First-principles data

With PBEsol, we obtain for FeCoB (space group Fmmm) an electron-phonon resistivity at 300 K of 16.0 μΩ cm.
With r2SCAN, we obtain for Al2Ni3Ta (space group P4/mmm) (on the lattice of TaIr3Al2) an electron-phonon resistivity at 300 K of 27.5 μΩ cm.
Calculations on Al3PtZr3Ge2 (space group P-62m) with PBEsol yield an electron-phonon resistivity at 300 K of 189.8 μΩ cm.
Calculations on Hf3ZrGa2C2 (space group P3m1) with r2SCAN yield an electron-phonon resistivity at 300 K of 21.2 μΩ cm.
With r2SCAN, we obtain for Ta2Nb3Mo2 (space group R-3m) an electron-phonon resistivity at 300 K of 16.0 μΩ cm.
With PBEsol, we obtain for Ni2Co (space group Immm) an electron-phonon resistivity at 300 K of 1.8 μΩ cm.
Calculations on InY2N (space group R-3m) with r2SCAN yield an electron-phonon resistivity at 300 K of 37.9 μΩ cm.
Calculations on YTaN2 (space group Pnma) with r2SCAN yield an electron-phonon resistivity at 300 K of 66.2 μΩ cm.
Calculations on ZrMoRu (space group I4mm) with PBEsol yield an electron-phonon resistivity at 300 K of 37.5 μΩ cm.
With PBEsol, we obtain for VMoP2 (space group Pmc21) (2 + 2 superlattice) an electron-phonon resistivity at 300 K of 18.5 μΩ cm.
With r2SCAN, we obtain for IrRuW2 (space group I4/mmm) an electron-phonon resistivity at 300 K of 11.5 μΩ cm.
Calculations on TiSc4O4 (space group I4/m) with r2SCAN yield an electron-phonon resistivity at 300 K of 95.6 μΩ cm.
With r2SCAN, we obtain for Al2Co3Zn (space group P4/mmm) (on the lattice of MgCo3Al2) an electron-phonon resistivity at 300 K of 5.1 μΩ cm.
With PBEsol, we obtain for BaRhIrSi2 (space group I-4m2) an electron-phonon resistivity at 300 K of 18.5 μΩ cm.
With PBEsol, we obtain for AlInHf2 (space group I-4m2) an electron-phonon resistivity at 300 K of 28.8 μΩ cm.
With r2SCAN, we obtain for DyNiIn2 (space group Cmcm) an electron-phonon resistivity at 300 K of 24.0 μΩ cm.
Calculations on GaNi2Sb (space group P-6m2) with PBEsol yield an electron-phonon resistivity at 300 K of 8.5 μΩ cm.
Calculations on AgCa (space group Cmcm) with r2SCAN yield an electron-phonon resistivity at 300 K of 11.0 μΩ cm.
With PBEsol + spin-orbit coupling, we obtain for IrRhTa6 (space group Pm-3) an electron-phonon resistivity at 300 K of 28.0 μΩ cm.
Calculations on tricopper silicide (Cu3Si) (space group Imm2) with r2SCAN yield an electron-phonon resistivity at 300 K of 6.4 μΩ cm. In experiments on Cu3Si (phase not stated), the resistivity is 53 μΩ cm (film, 293 K).
Calculations on Nb3Ta2CN4 (space group P3m1) (on the lattice of Ta2W3CN4) with r2SCAN yield an electron-phonon resistivity at 300 K of 20.2 μΩ cm.
Calculations on V2O3 (space group Immm) with PBEsol yield an electron-phonon resistivity at 300 K of 44.7 μΩ cm. As measured, V2O3 (corundum, R-3c) has a resistivity of 400 μΩ cm (300 K, metallic phase, printed as conductivity).
Calculations on LaIr3B2 (space group P6/mmm) with PBEsol + spin-orbit coupling yield an electron-phonon resistivity at 300 K of 48.0 μΩ cm.
With PBEsol, we obtain for quadruple perovskite V4Mn3CaO12 an electron-phonon resistivity at 300 K of 86.0 μΩ cm.